[TM] cubic NaSrP [F-43m]: volume of the unit cell (Z = 4) = 337.9 Å³
[SevenNet-0 (machine-learned potential)] hexagonal NbNiAs [P-62m]: volume of the unit cell (9 atoms) = 129.8 Å³, volume per atom = 14.42 Å³
[PET-OMat-S (machine-learned potential)] hexagonal VCo6Ge3Si3 [P6mm]: volume of the unit cell (Z = 1) = 159.5 Å³
[PBEsol] rhombohedral Ge8S3SeTe4 [R-3m]: volume of the unit cell (hexagonal axes) = 1084 Å³, number of formula units Z = 3
[optB88-vdW] ZnGa2Se4 [R3m]: volume of the unit cell (hexagonal axes) = 518.4 Å³, number of atoms in the cell = 21
[GFN1-xTB (tight binding)] orthorhombic GaAl3PSbAs2 [Amm2]: volume of the unit cell = 367.3 Å³, number of formula units Z = 2
[PBEsol] monoclinic ordered Al0.25In0.75S [Pm]: volume of the unit cell = 179.1 Å³, number of atoms in the cell = 8
[vdW-DF2] NiO2 [Fd-3m]: volume of the unit cell (48 atoms) = 537.5 Å³